{"compound": "SrLaMnNbO₆", "space_group": "Pc", "method": "r2SCAN+U", "hole effective mass mh* at 4° to the [101̄] axis [m₀]": 5.3, "mh at 23° to the (100) plane normal [m₀]": 6.6, "effective mass of holes in the b direction [m₀]": 12}
{"compound": "Cs₂LiInBr₆", "space_group": "R3̄m", "method": "r2SCAN+rVV10", "in-plane (ab) hole effective mass [m₀]": 2.1, "c-axis hole mass mh,c [m₀]": 6.1}
{"compound": "Tl2BeCl4", "space_group": "P21/m", "method": "r2SCAN+rVV10", "hole effective mass at 7 degrees from the crystallographic a direction [m₀]": 0.68, "hole effective mass at 7 degrees from the direction perpendicular to the ab plane [m₀]": 4.2, "effective mass of holes in the b direction [m₀]": 5.2}
{"compound": "RbAuPuSe₃", "space_group": "Cmcm", "method": "r2SCAN+rVV10", "c-axis hole mass mh,c [m₀]": 0.77, "hole effective mass along [100] [m₀]": 3.6}